We ran r²SCAN on B6Ni21W2 (Fm-3m, #225) and found that its ε_2 at 3 eV excluding the intraband (Drude) term is 15 and its ε_2 at 5 eV excluding the intraband (Drude) term is 7.7.
When TaCoZn (Cmcm) is calculated with r²SCAN, the ε_2 at 0.5 eV excluding the intraband (Drude) term is 34, the ε_2 at 0.75 eV excluding the intraband (Drude) term is 39, the ε_2 at 1 eV excluding the intraband (Drude) term is 31, the ε_2 at 1.25 eV excluding the intraband (Drude) term is 28, the ε_2 at 1.5 eV excluding the intraband (Drude) term is 24 and the ε_2 at 2 eV excluding the intraband (Drude) term is 29.
When MgZr3Zn2 (P4/mmm) is calculated with r²SCAN, the ε_2 at 3 eV excluding the intraband (Drude) term is 13 and the ε_2 at 5 eV excluding the intraband (Drude) term is 6.3.
When Mg2Rh5InSi2 (P4/mbm) is calculated with r²SCAN, the ε_2 at 3 eV excluding the intraband (Drude) term is 9.0 and the ε_2 at 5 eV excluding the intraband (Drude) term is 6.8.
We ran r²SCAN+rVV10 on BiIn2 (Immm, #71) and found that its ε_2 at 0.5 eV excluding the intraband (Drude) term is 45, its ε_2 at 0.75 eV excluding the intraband (Drude) term is 27, its ε_2 at 1 eV excluding the intraband (Drude) term is 37, its ε_2 at 1.25 eV excluding the intraband (Drude) term is 44, its ε_2 at 1.5 eV excluding the intraband (Drude) term is 32 and its ε_2 at 2 eV excluding the intraband (Drude) term is 18.
When LaAuGe (P-6m2) is calculated with r²SCAN, the ε_2 at 0.5 eV excluding the intraband (Drude) term is 14, the ε_2 at 0.75 eV excluding the intraband (Drude) term is 15, the ε_2 at 1 eV excluding the intraband (Drude) term is 26, the ε_2 at 1.25 eV excluding the intraband (Drude) term is 40, the ε_2 at 1.5 eV excluding the intraband (Drude) term is 21 and the ε_2 at 2 eV excluding the intraband (Drude) term is 11.
When InPd9Sn2 (P4/mmm, #123) is calculated with r²SCAN, the ε_2 at 3 eV excluding the intraband (Drude) term is 11 and the ε_2 at 5 eV excluding the intraband (Drude) term is 5.1.
When MgPt4Sn3Sr2 (P-4m2, #115) is calculated with r²SCAN, the ε_2 at 3 eV excluding the intraband (Drude) term is 8.3 and the ε_2 at 5 eV excluding the intraband (Drude) term is 5.6.
When CeGaMg (P-62m, #189) is calculated with r²SCAN, the ε_2 at 0.5 eV excluding the intraband (Drude) term is 32, the ε_2 at 0.75 eV excluding the intraband (Drude) term is 36, the ε_2 at 1 eV excluding the intraband (Drude) term is 37, the ε_2 at 1.25 eV excluding the intraband (Drude) term is 39, the ε_2 at 1.5 eV excluding the intraband (Drude) term is 37 and the ε_2 at 2 eV excluding the intraband (Drude) term is 26.
We ran r²SCAN on Ba3Ge4Rh4 (I-43m, #217) and found that its ε_2 at 3 eV excluding the intraband (Drude) term is 10 and its ε_2 at 5 eV excluding the intraband (Drude) term is 6.6.
When Cu3Sc2Si (P63/mmc, #194) is calculated with r²SCAN, the ε_2 at 3 eV excluding the intraband (Drude) term is 11 and the ε_2 at 5 eV excluding the intraband (Drude) term is 8.5.
When PtTe2Ti6 (P-62m, #189) is calculated with r²SCAN, the ε_2 at 0.5 eV excluding the intraband (Drude) term is 70, the ε_2 at 0.75 eV excluding the intraband (Drude) term is 54, the ε_2 at 1 eV excluding the intraband (Drude) term is 39, the ε_2 at 1.25 eV excluding the intraband (Drude) term is 41, the ε_2 at 1.5 eV excluding the intraband (Drude) term is 28 and the ε_2 at 2 eV excluding the intraband (Drude) term is 22.
When BaPPt (P-6m2, #187) is calculated with r²SCAN, the ε_2 at 3 eV excluding the intraband (Drude) term is 3.5 and the ε_2 at 5 eV excluding the intraband (Drude) term is 5.6.
We ran r²SCAN on Ir4Mg3V (P4/mmm, #123) and found that its ε_2 at 3 eV excluding the intraband (Drude) term is 21 and its ε_2 at 5 eV excluding the intraband (Drude) term is 8.5.
When ordered Hf0.8Zr0.2Rh (P4/mmm, #123) is calculated with r²SCAN, the ε_2 at 0.5 eV excluding the intraband (Drude) term is 123, the ε_2 at 0.75 eV excluding the intraband (Drude) term is 39, the ε_2 at 1 eV excluding the intraband (Drude) term is 20, the ε_2 at 1.25 eV excluding the intraband (Drude) term is 12, the ε_2 at 1.5 eV excluding the intraband (Drude) term is 11 and the ε_2 at 2 eV excluding the intraband (Drude) term is 9.0.
We ran r²SCAN on Al5LaPt (P4/mmm, #123) and found that its ε_2 at 3 eV excluding the intraband (Drude) term is 19 and its ε_2 at 5 eV excluding the intraband (Drude) term is 7.3.
When Al3Co2NiZr3 (P-62m, #189) is calculated with r²SCAN, the ε_2 at 3 eV excluding the intraband (Drude) term is 18 and the ε_2 at 5 eV excluding the intraband (Drude) term is 7.3.
When CNSc4 (P2/m, #10) is calculated with r²SCAN, the ε_2 at 3 eV excluding the intraband (Drude) term is 6.3 and the ε_2 at 5 eV excluding the intraband (Drude) term is 7.8.
When BaRh3Zn2 (P6/mmm, #191) is calculated with r²SCAN, the ε_2 at 0.5 eV excluding the intraband (Drude) term is 85, the ε_2 at 0.75 eV excluding the intraband (Drude) term is 64, the ε_2 at 1 eV excluding the intraband (Drude) term is 42, the ε_2 at 1.25 eV excluding the intraband (Drude) term is 42, the ε_2 at 1.5 eV excluding the intraband (Drude) term is 27 and the ε_2 at 2 eV excluding the intraband (Drude) term is 15.
When Cr2FeCo9 (P4/mmm) is calculated with r²SCAN, the ε_2 at 0.5 eV excluding the intraband (Drude) term is 98, the ε_2 at 0.75 eV excluding the intraband (Drude) term is 60, the ε_2 at 1 eV excluding the intraband (Drude) term is 52, the ε_2 at 1.25 eV excluding the intraband (Drude) term is 46, the ε_2 at 1.5 eV excluding the intraband (Drude) term is 46 and the ε_2 at 2 eV excluding the intraband (Drude) term is 30.
When MnFeN2 (I-42d) is calculated with r²SCAN, the ε_2 at 3 eV excluding the intraband (Drude) term is 13 and the ε_2 at 5 eV excluding the intraband (Drude) term is 6.5.
We ran r²SCAN on AlCa4Sn3 (Pmm2, #25) and found that its ε_2 at 3 eV excluding the intraband (Drude) term is 13 and its ε_2 at 5 eV excluding the intraband (Drude) term is 6.1.
We ran r²SCAN on In4Mg3Sn (C2/m, #12) and found that its ε_2 at 0.5 eV excluding the intraband (Drude) term is 133, its ε_2 at 0.75 eV excluding the intraband (Drude) term is 60, its ε_2 at 1 eV excluding the intraband (Drude) term is 47, its ε_2 at 1.25 eV excluding the intraband (Drude) term is 29, its ε_2 at 1.5 eV excluding the intraband (Drude) term is 21 and its ε_2 at 2 eV excluding the intraband (Drude) term is 13.
When Mg4Au5In (P4/mmm) is calculated with r²SCAN, the ε_2 at 3 eV excluding the intraband (Drude) term is 3.6 and the ε_2 at 5 eV excluding the intraband (Drude) term is 2.8.